Simulation summary

* KMgP3O9 (P-6c2), F on O's site, site 12l at 0.07 0.41 0.12: r²SCAN with HSE06 band edges 0–0 transition energy for hole capture starting from charge state -1 4.04 eV, E_rel (h⁺ capture at q = -1) 1.99 eV, mean phonon energy E_ph for capture of a hole by the -1 charge state 62 meV, Huang–Rhys factor S (lower bound, hole capture, q = -1) 32.0, crossing-point barrier for nonradiative multiphonon hole capture by the center in charge state -1 0.52 eV, E_em (radiative h⁺ capture, initial charge -1) 2.04 eV
* interface of GaSb with InxAl1−xAs (x = 0.5625) on In0.5625Al0.4375As(001): HSE06+SOC conduction band step from GaSb to In0.5625Al0.4375As -0.462 eV, valence band step from In0.5625Al0.4375As to GaSb 1.087 eV, calculated band gap E_g of GaSb 0.661 eV, calculated band gap E_g of In0.5625Al0.4375As 1.286 eV
* monoclinic Ba2Mn2S5 (C2/m): r²SCAN shifted to the HSE06 gap calculated absorption edge offset above E_g 0.01 eV, direct absorption edge (α = 10 μm⁻¹) 1.12 eV, optical absorption coefficient for vertical transitions at a wavelength of 589 nm 9.9 per μm, ideal solar cell efficiency η (thickness L = 0.5 μm, direct absorption) 26.2 %
* tetragonal Y2GeMoO8 (I-4): r2SCAN meta-GGA energy separation between the two highest valence bands 0.00 eV